Computed values

Formula & Symmetry & Functional & Result \\
\hline
fluorite cadmium(II) fluoride & #225 & DFT-r2SCAN & Fröhlich coupling constant α for electrons 2.69; polaron binding energy E$_{pol}$ (electron) 134 meV; electron effective mass including polaronic renormalisation 0.70 m_e; Fröhlich α (holes) 7.29; average longitudinal optical (LO) phonon energy 48 meV \\
hexagonal CaAl$_{12}$O$_{19}$ (CA6) & #186 & DFT-r2SCAN & Fröhlich coupling constant α for electrons 2.55; polaron binding energy E$_{pol}$ (electron) 189 meV; electron effective mass including polaronic renormalisation 0.74 m_e; Fröhlich α (holes) 5.64; average longitudinal optical (LO) phonon energy 72 meV \\
cubic PtSiTi & #216 & DFT-r2SCAN & Fröhlich coupling constant α for electrons 0.222; polaron binding energy E$_{pol}$ (electron) 8.1 meV; electron effective mass including polaronic renormalisation 0.58 m_e; Fröhlich α (holes) 0.369; polaronic binding energy of a hole 14 meV; average longitudinal optical (LO) phonon energy 37 meV \\
tetragonal Ba$_{2}$F$_{2}$GeTe$_{2}$ & #115 & r2SCAN+rVV10 and r2SCAN & Fröhlich coupling constant α for electrons 1.50; polaron binding energy E$_{pol}$ (electron) 33 meV; electron effective mass including polaronic renormalisation 0.42 m_e; Fröhlich α (holes) 2.30; polaronic binding energy of a hole 52 meV; m$_{pol}$ (holes) 1.2 m_e \\
cubic Ni$_{3}$Sb$_{4}$Zr$_{3}$ & #220 & DFT-r2SCAN & Fröhlich coupling constant α for electrons 0.185; polaron binding energy E$_{pol}$ (electron) 4.3 meV; electron effective mass including polaronic renormalisation 0.48 m_e; Fröhlich α (holes) 0.330; polaronic binding energy of a hole 7.7 meV; average longitudinal optical (LO) phonon energy 23 meV \\
KPrSiSe4 & P21 & r2SCAN+rVV10 and r2SCAN & Fröhlich coupling constant α for electrons 2.64; polaron binding energy E$_{pol}$ (electron) 57 meV; electron effective mass including polaronic renormalisation 1.9 m_e; Fröhlich α (holes) 2.52; polaronic binding energy of a hole 56 meV; average longitudinal optical (LO) phonon energy 21 meV \\
orthorhombic LaMgNO & #29 & DFT-r2SCAN & Fröhlich coupling constant α for electrons 2.60; polaron binding energy E$_{pol}$ (electron) 166 meV; Fröhlich α (holes) 2.39; polaronic binding energy of a hole 151 meV; average longitudinal optical (LO) phonon energy 60 meV \\
rhombohedral NaBO$_{2}$ (sodium metaborate) & #167 & DFT-r2SCAN & Fröhlich coupling constant α for electrons 3.69; polaron binding energy E$_{pol}$ (electron) 191 meV; electron effective mass including polaronic renormalisation 1.3 m_e; Fröhlich α (holes) 7.03; average longitudinal optical (LO) phonon energy 49 meV \\
HfS3 & Cmcm & r2SCAN+rVV10 and r2SCAN & Fröhlich coupling constant α for electrons 0.740; polaron binding energy E$_{pol}$ (electron) 25 meV; electron effective mass including polaronic renormalisation 0.76 m_e; Fröhlich α (holes) 0.887; polaronic binding energy of a hole 30 meV; m$_{pol}$ (holes) 1.2 m_e \\
CaTi2O5 & Cmcm & DFT-r2SCAN & Fröhlich coupling constant α for electrons 3.08; polaron binding energy E$_{pol}$ (electron) 256 meV; electron effective mass including polaronic renormalisation 3.6 m_e; Fröhlich α (holes) 3.53; polaronic binding energy of a hole 301 meV; m$_{pol}$ (holes) 5.9 m_e \\
WMo3Se8 & P-6m2 & r2SCAN+rVV10 and r2SCAN & Fröhlich coupling constant α for electrons 0.024; polaron binding energy E$_{pol}$ (electron) 0.85 meV; electron effective mass including polaronic renormalisation 0.61 m_e; average longitudinal optical (LO) phonon energy 36 meV \\
AgSO3 & P21/c & DFT-r2SCAN & Fröhlich coupling constant α for electrons 4.93; polaron binding energy E$_{pol}$ (electron) 163 meV; average longitudinal optical (LO) phonon energy 30 meV \\
rhombohedral N$_{2}$ScY & #166 & DFT-r2SCAN & Fröhlich coupling constant α for electrons 0.601; polaron binding energy E$_{pol}$ (electron) 44 meV; electron effective mass including polaronic renormalisation 0.26 m_e; Fröhlich α (holes) 0.820; polaronic binding energy of a hole 61 meV; m$_{pol}$ (holes) 0.56 m_e \\
orthorhombic NaB$_{3}$H$_{8}$ (sodium octahydrotriborate) & #31 & r2SCAN+rVV10 and r2SCAN & Fröhlich coupling constant α for electrons 7.62; average longitudinal optical (LO) phonon energy 25 meV \\
hexagonal O$_{9}$Sr$_{4}$Ta$_{2}$ & #176 & DFT-r2SCAN & Fröhlich coupling constant α for electrons 4.51; polaron binding energy E$_{pol}$ (electron) 219 meV; average longitudinal optical (LO) phonon energy 46 meV \\
triclinic BBeLiO$_{3}$ & #2 & DFT-r2SCAN & Fröhlich coupling constant α for electrons 1.94; polaron binding energy E$_{pol}$ (electron) 219 meV; electron effective mass including polaronic renormalisation 0.96 m_e; average longitudinal optical (LO) phonon energy 108 meV \\
Rb2SiAs2 & Ibam & r2SCAN+rVV10 and r2SCAN & Fröhlich coupling constant α for electrons 1.77; polaron binding energy E$_{pol}$ (electron) 33 meV; electron effective mass including polaronic renormalisation 1.0 m_e; Fröhlich α (holes) 1.97; polaronic binding energy of a hole 37 meV; m$_{pol}$ (holes) 1.3 m_e \\
tetragonal CdMg$_{14}$O$_{16}$Zn & #123 & DFT-r2SCAN & Fröhlich coupling constant α for electrons 1.74; polaron binding energy E$_{pol}$ (electron) 145 meV; electron effective mass including polaronic renormalisation 0.49 m_e; Fröhlich α (holes) 4.02; polaronic binding energy of a hole 347 meV; average longitudinal optical (LO) phonon energy 81 meV \\
MgIn2S4 & Fd-3m & DFT-r2SCAN & Fröhlich coupling constant α for electrons 1.04; polaron binding energy E$_{pol}$ (electron) 43 meV; electron effective mass including polaronic renormalisation 0.48 m_e; average longitudinal optical (LO) phonon energy 41 meV \\
Sr2GaVO6 & Fm-3m & DFT-r2SCAN & Fröhlich coupling constant α for electrons 3.06; polaron binding energy E$_{pol}$ (electron) 251 meV; electron effective mass including polaronic renormalisation 4.1 m_e; Fröhlich α (holes) 2.71; polaronic binding energy of a hole 221 meV; m$_{pol}$ (holes) 3.2 m_e \\
pseudo-orthorhombic CAS2 & - & DFT-r2SCAN & Fröhlich coupling constant α for electrons 2.53; polaron binding energy E$_{pol}$ (electron) 176 meV; electron effective mass including polaronic renormalisation 0.85 m_e; Fröhlich α (holes) 8.21; average longitudinal optical (LO) phonon energy 67 meV \\
monoclinic Ba$_{2}$GeS$_{2}$Se$_{2}$ & #11 & r2SCAN+rVV10 and r2SCAN & Fröhlich coupling constant α for electrons 2.21; polaron binding energy E$_{pol}$ (electron) 47 meV; electron effective mass including polaronic renormalisation 0.85 m_e; Fröhlich α (holes) 2.76; polaronic binding energy of a hole 60 meV; m$_{pol}$ (holes) 1.8 m_e \\
trigonal Ba$_{3}$Hf$_{2}$O$_{9}$Zr & #164 & DFT-r2SCAN & Fröhlich coupling constant α for electrons 2.24; polaron binding energy E$_{pol}$ (electron) 158 meV; electron effective mass including polaronic renormalisation 0.90 m_e; Fröhlich α (holes) 3.98; polaronic binding energy of a hole 288 meV; m$_{pol}$ (holes) 5.2 m_e \\
Ba2BiNbO6 & C2/m & DFT-r2SCAN & Fröhlich coupling constant α for electrons 1.99; polaron binding energy E$_{pol}$ (electron) 141 meV; electron effective mass including polaronic renormalisation 0.85 m_e; average longitudinal optical (LO) phonon energy 69 meV \\